First-principles data

DFT-r2SCAN gives tetragonal TiSiSe (space group P4/nmm) a bulk modulus B of 52 GPa.
DFT-r2SCAN gives orthorhombic LaZn2Sb2 (space group Cmcm) an average atomic basin volume of lanthanum from Bader analysis of 23.4 Å³, an average atomic basin volume of zinc from Bader analysis of 16.8 Å³ and an average atomic basin volume of antimony from Bader analysis of 32.5 Å³.
DFT-r2SCAN gives Mg2LaTaO6 (space group R-3) a median ħω of optical transitions of 8.843 eV.
DFT-r2SCAN predicts that tetragonal Pd5AgAs (space group P4/mmm) has an ε2 at 0.5 eV excluding the intraband (Drude) term of 53, an ε2 at 0.75 eV excluding the intraband (Drude) term of 86, an ε2 at 1 eV excluding the intraband (Drude) term of 61, an ε2 at 1.25 eV excluding the intraband (Drude) term of 30, an ε2 at 1.5 eV excluding the intraband (Drude) term of 20 and an ε2 at 2 eV excluding the intraband (Drude) term of 18.
DFT-r2SCAN gives triclinic Bi3InTa4O16 (space group P1) an energy above the hull (EAH) of 29 meV atom⁻¹, an atomisation energy per atom of 6.05 eV/atom, a D_calc of 9.06 g cm⁻³ and a formation energy per atom including spin-orbit coupling of -2.382 eV/atom.
DFT-r2SCAN gives monoclinic Ba4Ru3PoO12 (space group C2/m) a n(O 2p) per atom summed over filled states of 5.0 and a band center ε_2p − E_VBM of occupied O states of -3.79 eV.
DFT-r2SCAN gives Co2In2Ga (space group Immm) an ε2 at 3 eV excluding the intraband (Drude) term of 14 and an ε2 at 5 eV excluding the intraband (Drude) term of 10.
r2SCAN+rVV10 gives HgBiSb (space group P21/m) a hyperbolic bandwidth of 0.00 eV and an average interband ε₂ between 800 and 2500 nm of 7.4.